First-principles data

[r2SCAN+U] Li4CuMn3(PO4)4 (#6): μ_0M_s = 0.16 T
[r²SCAN] MgMn2Ni9 (#123): μ_0M_s = 1.02 T, spin polarization at the Fermi level = -33 %
[r²SCAN] TiVMn2 (#123): μ_0M_s = 0.21 T, spin polarization at the Fermi level = -67 %
[r²SCAN] SrAcOsO6 (#163): μ_0M_s = 0.084 T, spin polarization at the Fermi level = 100 %
[r²SCAN] Fe2Co3Pt (#2): μ_0M_s = 1.90 T, spin polarization at the Fermi level = -59 %
[r2SCAN+U] FrCe2Br8 (#2): μ_0M_s = 0.027 T
[r²SCAN] Sr4AgAu (#123): μ_0M_s = 0.007 T
[r2SCAN+U] MgCo4P12O36 (#1): μ_0M_s = 0.27 T, spin polarization at the Fermi level = -100 %
[r²SCAN] PuVO5 (#15): μ_0M_s = 0.31 T
[r²SCAN] Y2ScAg2 (#127): μ_0M_s = 0.17 T, spin polarization at the Fermi level = 0.0 %
[r2SCAN+U] Pb8Fe3F24 (#2): μ_0M_s = 0.14 T
[r2SCAN+U] Ac3NpO7 (#63): μ_0M_s = 0.12 T
[r²SCAN] VFePt3 (#15): μ_0M_s = 0.38 T, spin polarization at the Fermi level = -22 %
[r2SCAN+U+rVV10] Cs3LiCr2Cl9 (#12): μ_0M_s = 0.22 T
[r²SCAN] Zn3FeCr8S16 (R3m): μ_0M_s = 0.33 T
[r²SCAN] ScFe2Al4 (#139): μ_0M_s = 0.094 T, spin polarization at the Fermi level = 36 %
[r²SCAN] K2NaNpF6 (#14): μ_0M_s = 0.27 T
[r²SCAN] Ba2SrCa (Pmmm): μ_0M_s = 0.010 T, spin polarization at the Fermi level = -4 %
[r²SCAN] Ba5Nb3O3F20 (P63/m): μ_0M_s = 0.024 T
[r²SCAN] AcRhSbO (P4/nmm): μ_0M_s = 0.039 T, spin polarization at the Fermi level = 22 %
[r2SCAN+rVV10] Rb3AcPu2Te6 (C2/m): μ_0M_s = 0.24 T
[r2SCAN+U+rVV10] SnVBr4 (#10): μ_0M_s = 0.20 T
[r2SCAN+U] Ba2NiTaO6 (#225): μ_0M_s = 0.089 T, spin polarization at the Fermi level = 100 %
[r²SCAN] MnFe3Al (#14): μ_0M_s = 2.01 T, spin polarization at the Fermi level = -29 %
[r²SCAN] Y3Mg2Cu3 (#193): μ_0M_s = 0.021 T, spin polarization at the Fermi level = 2 %
[r²SCAN] Rb3Li2MgF9 (#164): μ_0M_s = 0.11 T, spin polarization at the Fermi level = -100 %
[r²SCAN] Mn2FeAuN (#123): μ_0M_s = 1.83 T, spin polarization at the Fermi level = -27 %
[r2SCAN+U] Y3CoO6 (#36): μ_0M_s = 0.35 T
[r²SCAN] La2MnRh3Sb4 (#115): μ_0M_s = 0.21 T, spin polarization at the Fermi level = -13 %
[r²SCAN] Sr3Ir7Zn2 (#166): μ_0M_s = 0.050 T, spin polarization at the Fermi level = -26 %
[r2SCAN+U] Ce4WO10 (#87): μ_0M_s = 0.12 T
[r²SCAN] LiAcCrH6 (#187): μ_0M_s = 0.35 T, spin polarization at the Fermi level = 28 %